DFT results

- MnFe4Ga [Cmmm]: DFT-PBEsol conventional cell volume 131.2 Å³, number of atoms in the cell 12
- Cs2Sb2OF10 [P2/c]: DFT-r2SCAN unit-cell volume 537.9 Å³, number of formula units Z 2, volume per atom 17.93 Å³
- MnRhVO6 [P-31c]: r2SCAN+U unit cell volume (Z = 2) 170.8 Å³
- BaMoF6 [R-3]: DFT-PBEsol unit cell volume (hexagonal axes, 24 atoms) 551.8 Å³
- TaVGe [Imma]: DFT-HSE06 cell volume V (Z = 4) 179.0 Å³
- Sc2CoRu [Fm-3m]: DFT-r2SCAN cell volume 255.8 Å³, number of formula units Z 4
- B2 ScAg: RPBE unit-cell volume 41.82 Å³, number of formula units Z 1
- CdZnO2 [P-4m2]: SevenNet-l3i5 (machine-learned potential) unit cell volume 58.38 Å³, number of formula units Z 1, volume per atom 14.60 Å³